Simulation summary

ZrPtGe in F-43m by SevenNet-0 (machine-learned potential) => unit-cell volume (12 atoms) 239.5 Å³
CsAg2CdF5 in Immm by r²SCAN => cell volume V 317.1 Å³, number of atoms in the cell 18
Pb2ClF5 in I4mm by SCAN0 => volume of the unit cell 383.6 Å³, number of atoms in the cell 16
Zr2Al3C4 in P6_3/mmc by GGA-PBEsol => cell volume (18 atoms) 213.1 Å³
B3P2Sb in I-4m2 by PET-OMat-S (machine-learned potential) => cell volume 165.0 Å³, number of atoms in the cell 12, volume per atom 13.75 Å³
CsYAl4CTe6 in F-43m by r²SCAN+rVV10 => conventional cell volume 1547 Å³, number of formula units Z 4
anti-Ruddlesden-Popper Ca4Sb2O in I4/mmm by r²SCAN => cell volume V (Z = 2) 357.4 Å³
InBPSb in P3m1 by PET-MAD-S 1.6 (machine-learned potential) => unit cell volume (Z = 1) 86.95 Å³, volume per atom 21.74 Å³
CuAuMnGeSe4 in I-4 by r²SCAN => volume of the conventional unit cell 378.6 Å³, number of atoms in the cell 16
Ge4TeSe3 in R3m by GGA-PBEsol => unit cell volume (hexagonal axes, 24 atoms) 555.4 Å³
K3Sr2RuO6 in C2/m by r²SCAN => unit-cell volume (Z = 2) 385.0 Å³
CsRbO in R-3m by rev-vdW-DF2 => volume of the conventional unit cell (hexagonal axes, 18 atoms) 564.5 Å³
PdGa2F5 in P4/mmm by GGA-PBEsol => cell volume (8 atoms) 134.0 Å³
Zr3PtAl3Si2 in P-62m by r²SCAN => conventional cell volume (9 atoms) 153.3 Å³
Mg3TlN in Pm-3m by r²SCAN => unit cell volume (5 atoms) 82.43 Å³
PtNi2Te3S3 in R3 by rev-vdW-DF2 => unit cell volume (hexagonal axes, 27 atoms) 521.1 Å³
MnCoAl4 in P4/mmm by r²SCAN => unit cell volume 76.92 Å³, number of atoms in the cell 6
Li2BaPa2O7 in I4/mmm by r²SCAN => unit cell volume (Z = 2) 359.8 Å³
HfZrS4 in P2_1/c by PET-OMAD-S (machine-learned potential) => cell volume 259.6 Å³, number of formula units Z 2
Sr2SnSe2S2 in P2_1/m by r²SCAN+rVV10 => volume of the unit cell 388.8 Å³, number of atoms in the cell 14, volume per atom 27.77 Å³
Ni3PdC in Pm-3m by MACE-MPA-0 (machine-learned potential) => unit cell volume 54.34 Å³, number of atoms in the cell 5
Y2Ni in C2/m by r²SCAN => volume of the unit cell 294.4 Å³, number of atoms in the cell 12
HfSi7C8 in P3m1 by GGA-PBEsol => unit-cell volume (16 atoms) 176.3 Å³, volume per atom 11.02 Å³
orthorhombic tridymite (SiO2) in C222_1 by Tersoff (force field) => volume of the unit cell (24 atoms) 377.2 Å³
Na2SrS2 in P-3m1 by r²SCAN+rVV10 => cell volume (Z = 1) 121.6 Å³, volume per atom 24.32 Å³
In6AlP4As3 in R3m by r²SCAN => conventional cell volume (hexagonal axes) 1096 Å³, number of atoms in the cell 42
TlAsSe2 in P21/c by AM05 => unit cell volume 1773 Å³, number of formula units Z 16
Fr3NiCl5 in Cmcm by r²SCAN+U => unit cell volume (Z = 4) 1297 Å³
B2NAs in R3m by PET-MAD-S 1.6 (machine-learned potential) => cell volume (hexagonal axes) 117.4 Å³, number of atoms in the cell 12, volume per atom 9.782 Å³
YPt4CuAl2 in R-3m by r²SCAN => cell volume V (hexagonal axes) 396.7 Å³, number of formula units Z 3, volume per atom 16.53 Å³
BaPd2Zn2 in Fmmm by MACE-MPA-0 (machine-learned potential) => conventional cell volume (Z = 4) 439.6 Å³, volume per atom 21.98 Å³
SnGeBi4Te8 in Cm by SevenNet-l3i5+D3(BJ) (machine-learned potential) => conventional cell volume 905.2 Å³, number of formula units Z 2